Computed values

antifluorite dirhodium phosphide, element: Rh
functional: r2SCAN
average screening-induced shift of the rhodium 3d5/2 level: 0.33 eV